We ran HSE12 on intermetallic Ni$_3$AuIn$_4$ (Im$\bar{3}$m) and found that its cell volume is 260.6 Å³ and its number of atoms in the cell is 16.